DFT results

When As (yellow) is measured, the formation enthalpy is 14.6 kJ/mol, or 0.151 eV/atom (relative to grey arsenic). We ran r2SCAN+rVV10 on As (space group R-3m) and found that its enthalpy of formation is 0.01 eV/atom.
We ran r²SCAN on Ge4CuSSe4 (space group R3m) (remark: doubtful: it relaxed to a cell whose proportions differ from the given one's by over 8%) and found that its enthalpy of formation is -0.17 eV/atom.
When MoCo2Ir (space group Cmcm) is calculated with r²SCAN, the enthalpy of formation is -0.09 eV/atom.
When DyMn<sub>6</sub>Sn<sub>6</sub> (space group P6/mmm) is calculated with r²SCAN, the enthalpy of formation is -0.19 eV/atom.
When Mg<sub>2</sub>TiNbO<sub>6</sub> (space group R3) is calculated with HSE06, the enthalpy of formation is -2.87 eV/atom.
When TiAuP (space group C2/m) is calculated with r2SCAN+rVV10, the enthalpy of formation is -0.81 eV/atom.
When Mg<sub>4</sub>Ag<sub>5</sub>Au (space group C2/m) is calculated with r²SCAN, the enthalpy of formation is -0.24 eV/atom.
We ran optB86b-vdW on GaAl<sub>4</sub>Sb<sub>5</sub> (space group I-4m2) and found that its enthalpy of formation is -0.15 eV/atom.
We ran PET-OMat-S (machine-learned potential) on Rb<sub>2</sub>Ag<sub>2</sub>HfS<sub>4</sub> (space group C222) and found that its enthalpy of formation is -1.06 eV/atom.
We ran HSE06 on Cd<sub>2</sub>C<sub>3</sub> (space group C2/m) and found that its enthalpy of formation is 0.85 eV/atom.
We ran HSE06 on Na<sub>2</sub>Sr<sub>3</sub>(O<sub>2</sub>)<sub>4</sub> (space group C2/c) and found that its enthalpy of formation is -1.65 eV/atom.
We ran r²SCAN on LiZrPtAl (space group F-43m) and found that its enthalpy of formation is -0.96 eV/atom.
We ran r2SCAN+rVV10 on C<sub>13</sub>H<sub>9</sub>FO<sub>3</sub> (space group P-1) and found that its enthalpy of formation is -0.30 eV/atom.
We ran r2SCAN+U on Ca<sub>4</sub>Cu<sub>2</sub>Fe<sub>2</sub>O<sub>9</sub> (space group Pmc2<sub>1</sub>) and found that its enthalpy of formation is -2.24 eV/atom.
When Ca<sub>4</sub>AuIn (space group C2/c) is calculated with r²SCAN, the enthalpy of formation is -0.50 eV/atom.
We ran r²SCAN on RbNi<sub>12</sub>CuZn<sub>9</sub>Sb<sub>2</sub> (space group P4/nmm) and found that its enthalpy of formation is -0.21 eV/atom.